* SnPb₂CaTe₄ (space group P4/mmm), (0 0 1) slab: r2SCAN+rVV10 surface energy per unit area 0.4 J/m²
* Al₃Ru₆Fe₂Li (space group Immm), (1 1 0) slab: r²SCAN surface energy per unit area 2.5 J/m²
* ThCs₂Cl₄F₂ (space group C2/m), (1 1 1̄) slab: r2SCAN+rVV10 surface energy per unit area 0.2 J/m²
* Sn₂Pd₂Y (space group P4/nmm), (1 0 0) slab, t_film = 8.8 Å: PBEsol surface energy per unit area 1.0 J/m²
* CaPd3As2 (space group C2/m), (201) surface: r²SCAN surface energy per unit area 1.0 J/m²
* AcCu2Zn9 (space group I41/amd), (100) surface: r²SCAN surface energy per unit area 1.3 J/m²
* cubic VBaO₃, (1 1 0) slab, terminated by half a plane of O, with BaVO beneath: r²SCAN surface energy per unit area 0.9 J/m²
* GdAsO₃ (space group P2₁/c), (1 0 0) slab: r²SCAN surface energy per unit area 0.4 J/m²
* ScYO₃ (space group R3̄), (101̄1) slab, t_film = 9.1 Å: r2SCAN+D3(BJ)-ATM surface energy per unit area 2.0 J/m²
* SnSi₉ (space group P2₁), (1 0 1̄) slab: r²SCAN surface energy per unit area 1.3 J/m²
* PtLaSr₂ (space group P4/nmm), (1 0 1) slab, SrLa-terminated, with Pt beneath: r²SCAN surface energy per unit area 0.6 J/m²
* Pt6HfO8 (space group Fm-3m), (331) surface: r²SCAN (remark: may be polar) surface energy per unit area 1.3 J/m²
* Rb₂PtC₄N₄ (space group P2₁/c), (1 0 1̄) slab: r2SCAN+rVV10 surface energy per unit area 0.2 J/m²
* Ca2NI (space group P63/mmc), (10-12) surface, ending in half a plane of Ca over CaI: r²SCAN surface energy per unit area 0.5 J/m²
* Fe3Zn (space group Cmmm), (112) surface: r²SCAN surface energy per unit area 2.1 J/m²
* AgAsS (space group Pnma), (0 0 1) slab, t_film = 8.9 Å: PET-OMat-S (machine-learned potential) surface energy per unit area 0.7 J/m²